Calculated properties

trigonal Al2 Hf2 Ni1 Pd3 (P3m1, #156) by r²SCAN → bare plasma frequency ω$_{pl}$ 4.43 eV, √⟨v_F²⟩ 4.49 ×10⁵ m/s, figure of merit ρ$_{0λ}$ 12.4 ×10⁻¹⁶ Ω m², min. plasma freq. 3.14 eV, maximum plasma energy ħω_p 4.95 eV, resistivity–mean free path product along the best axis 10.3 ×10⁻¹⁶ Ω m²
orthorhombic Hf3 In1 Ti2 (Cmmm, #65) by r²SCAN → bare plasma frequency ω$_{pl}$ 2.36 eV, √⟨v_F²⟩ 2.59 ×10⁵ m/s, figure of merit ρ$_{0λ}$ 24.3 ×10⁻¹⁶ Ω m², min. plasma freq. 1.82 eV, maximum plasma energy ħω_p 2.65 eV, resistivity–mean free path product along the best axis 20.3 ×10⁻¹⁶ Ω m²
rhombohedral C1 Rh1 V2 (R$\bar{3}$m, #166) by r²SCAN → bare plasma frequency ω$_{pl}$ 5.14 eV, √⟨v_F²⟩ 3.64 ×10⁵ m/s, figure of merit ρ$_{0λ}$ 7.74 ×10⁻¹⁶ Ω m², min. plasma freq. 2.80 eV, maximum plasma energy ħω_p 5.98 eV, resistivity–mean free path product along the best axis 5.88 ×10⁻¹⁶ Ω m²
monoclinic Ag3 Ba3 In8 (C2/m, #12) by r²SCAN → bare plasma frequency ω$_{pl}$ 3.20 eV, √⟨v_F²⟩ 4.77 ×10⁵ m/s, figure of merit ρ$_{0λ}$ 25.3 ×10⁻¹⁶ Ω m², min. plasma freq. 2.81 eV, maximum plasma energy ħω_p 3.78 eV, resistivity–mean free path product along the best axis 19.2 ×10⁻¹⁶ Ω m²
monoclinic Au1 Pd6 Pt1 (C2/m, #12) by r²SCAN → bare plasma frequency ω$_{pl}$ 4.72 eV, √⟨v_F²⟩ 3.26 ×10⁵ m/s, figure of merit ρ$_{0λ}$ 9.57 ×10⁻¹⁶ Ω m², min. plasma freq. 4.59 eV, maximum plasma energy ħω_p 4.85 eV, resistivity–mean free path product along the best axis 9.20 ×10⁻¹⁶ Ω m²
hexagonal Ga1 Rh1 Th1 (P$\bar{6}$2m, #189) by r²SCAN → bare plasma frequency ω$_{pl}$ 3.31 eV, √⟨v_F²⟩ 3.84 ×10⁵ m/s, figure of merit ρ$_{0λ}$ 17.8 ×10⁻¹⁶ Ω m², min. plasma freq. 3.01 eV, maximum plasma energy ħω_p 3.82 eV, resistivity–mean free path product along the best axis 13.4 ×10⁻¹⁶ Ω m²
rhombohedral Hf5 N8 Sc3 (R$\bar{3}$m, #166) by r²SCAN → bare plasma frequency ω$_{pl}$ 6.73 eV, √⟨v_F²⟩ 9.08 ×10⁵ m/s, figure of merit ρ$_{0λ}$ 10.3 ×10⁻¹⁶ Ω m², min. plasma freq. 6.62 eV, maximum plasma energy ħω_p 6.79 eV, resistivity–mean free path product along the best axis 10.1 ×10⁻¹⁶ Ω m²
tetragonal Ag3 As4 Ba2 Mg1 (P$\bar{4}$m2, #115) by r²SCAN → bare plasma frequency ω$_{pl}$ 3.86 eV, √⟨v_F²⟩ 9.10 ×10⁵ m/s, figure of merit ρ$_{0λ}$ 32.7 ×10⁻¹⁶ Ω m², min. plasma freq. 0.49 eV, maximum plasma energy ħω_p 4.72 eV, resistivity–mean free path product along the best axis 22.0 ×10⁻¹⁶ Ω m²